At the HSE06+D3 level, Sb₂SiS₄ (space group R3̄m) shows a cell volume V (hexagonal axes, Z = 3) of 443.5 Å³.
At the GGA-PBEsol level, Nb3Mo2Cu (space group P4/mmm) shows a cell volume V of 94.65 Å³, a number of formula units Z of 1 and a volume per atom of 15.78 Å³.
At the r2SCAN+rVV10 level, ordered GeTe₀.₇₅Se₀.₂₅ (space group R3m) shows a cell volume V (hexagonal axes) of 654.0 Å³ and a number of atoms in the cell of 24.
According to Stillinger-Weber (force field), mercury sulfide (space group R3m) has a cell volume V (hexagonal axes) of 753.8 Å³ and a number of atoms in the cell of 30.
According to PET-MAD-S 1.6 (machine-learned potential), Li₂TlCl₃ (space group Immm) has a cell volume V (12 atoms) of 270.3 Å³.
According to optPBE-vdW, Rb₂NaZnF₆ (space group Fm3̄m) has a cell volume V of 626.9 Å³ and a number of atoms in the cell of 40.
At the r²SCAN level, NbTaCo₄ (space group F4̄3m) shows a cell volume V of 296.6 Å³ and a number of formula units Z of 4.
According to LAK, K₄Nb₂S₁₁ (space group Pca2₁) has a cell volume V (Z = 4) of 1793 Å³.